Computed values

| Compound | Symmetry | Method | Result |
|---|---|---|---|
| Bi1 Li1 S2 | R-3m | r²SCAN | minimum lithium–sulfur bond distance d_min 2.74 Å; minimum bismuth–sulfur bond distance d_min 2.83 Å |
| CsAlPo2 | C2/c | r²SCAN+rVV10 | minimum aluminum–polonium bond distance d_min 2.72 Å; minimum cesium–polonium bond distance d_min 4.00 Å |
| Ca1 Mg1 O4 Zn2 | I-42m | r²SCAN | minimum magnesium–oxygen bond distance d_min 1.96 Å; minimum zinc–oxygen bond distance d_min 2.00 Å; minimum calcium–oxygen bond distance d_min 2.22 Å |
| Al5 Co6 Zn1 | Cmmm | r²SCAN | minimum cobalt–aluminum bond distance d_min 2.43 Å; minimum cobalt–zinc bond distance d_min 2.46 Å |
| Cr1 O7 P2 | C2/c | r²SCAN+U | minimum phosphorus–oxygen bond distance d_min 1.50 Å; minimum chromium–oxygen bond distance d_min 1.86 Å |
| Ir4GeSi3 | Pm | r²SCAN | minimum iridium–silicon bond distance d_min 2.39 Å; minimum iridium–germanium bond distance d_min 2.46 Å |
| antiperovskite Fe3RhN | - | r²SCAN | minimum iron–nitrogen bond distance d_min 1.92 Å; minimum iron–rhodium bond distance d_min 2.71 Å |
| O5 Re1 Y2 | I4/m | r²SCAN | minimum rhenium–oxygen bond distance d_min 1.91 Å; minimum yttrium–oxygen bond distance d_min 2.27 Å |
| Al1 Ca3 Cu2 Ni6 | R-3m | r²SCAN | minimum nickel–copper bond distance d_min 2.45 Å; minimum nickel–aluminum bond distance d_min 2.49 Å; minimum calcium–nickel bond distance d_min 2.87 Å; minimum calcium–copper bond distance d_min 2.95 Å |
| NdTa3O9 | P21/m | r²SCAN | minimum tantalum–oxygen bond distance d_min 1.84 Å; minimum neodymium–oxygen bond distance d_min 2.44 Å |
| Au1 Cr1 F6 | R-3 | r²SCAN+U | minimum chromium–fluorine bond distance d_min 1.89 Å; minimum gold–fluorine bond distance d_min 2.14 Å |
| As2 Pd7 Sb2 Sn1 | I4/mmm | r²SCAN | minimum palladium–arsenic bond distance d_min 2.45 Å; minimum palladium–antimony bond distance d_min 2.67 Å; minimum palladium–tin bond distance d_min 2.76 Å |